According to r²SCAN+rVV10, Imma BaAg2(011) on Pm-3m ScPd3(111) has a work of separation of 2.00 J/m^2, a minimum interfacial distance of 2.65 Å and a ΔΦ (film relative to the substrate) of -2.17 eV.
According to DFT (r2SCAN), FeIr3 (Cmmm) has a number of 3d electrons per iron atom in filled states of 6.5, an occupied Fe 3d band center relative to the Fermi level of -3.69 eV, a number of 5d electrons per iridium atom in filled states of 7.9 and an occupied Ir 5d band center relative to the Fermi level of -3.69 eV.
According to DFT (r2SCAN), Sc6As3P2Se (C2/m) has a computed band-gap energy of 0.0 eV.
According to GFN1-xTB (tight binding), Rh7Cd (Fm-3m) (remark: without LO-TO splitting) has a top zone-centre optical mode of 205 cm⁻¹.